{"formula": "HfZr4N (hafnium zirconium nitride)", "sg": "No. 2", "xc": "PET-OMAD-S (machine-learned potential)", "conventional cell volume [Å³]": 229.8, "number of formula units Z": 2, "volume per atom [Å³]": 19.15}